r2SCAN+rVV10 predicts that TiTe2 (R-3m) has an overall nucleus-to-nucleus thickness of the 2D sheet of 3.42 Å, a relaxation strain of the exfoliated layer of 0.0 %, an interlayer spacing in the crystal of 6.90 Å and a closest atomic contact between neighboring layers of 4.10 Å.